Simulation summary

KMoOCl4 (P21/c) was studied in HSE06, where its computed energy band gap equals 3.0 eV.
Within LAK, CrPd3 (I4/mmm) (at 5 GPa) is found to have a computed energy band gap of 0.0 eV.
Within PET-OMAD-S (machine-learned potential), Cu2HgPbTe4 (I-42m) is found to have a Hill shear modulus of 13.35 GPa, a Hill Young's modulus E_H of 36.57 GPa, an elastic constant C11 of 57.92 GPa, an elastic constant C12 of 41.12 GPa, an elastic constant C13 of 41.11 GPa and an elastic constant C33 of 58.67 GPa.
Mo3WCo2Ni8Cu2 (I4/mmm) was studied in PBEsol+DMFT, where its long-time d-shell moment in the paramagnet (maximum over sites) equals 0.924 μ_B, its highest instantaneous on-site magnetic moment of the d electrons equals 1.990 μ_B and its quasiparticle mass enhancement 1/Z equals 1.430.